Compound, Symmetry, Theory, Result
Au4 Y1, I4/m, r2SCAN, distance to the convex hull 0.0 meV atom⁻¹; cohesive energy 4.18 eV atom⁻¹; density of states at the Fermi level 0.30 per eV per atom; Sommerfeld parameter γ from the bare DOS at E_F 3.50 mJ/(mol K²); ρ 15.21 g/cm3; formation energy per atom including spin-orbit coupling -0.623 eV atom⁻¹
Ca2Mg3Cu2Ga, Cm, r2SCAN, distance to the convex hull 85 meV atom⁻¹; cohesive energy 2.64 eV atom⁻¹; density of states at the Fermi level 0.34 per eV per atom; Sommerfeld parameter γ from the bare DOS at E_F 6.40 mJ/(mol K²); ρ 3.32 g/cm3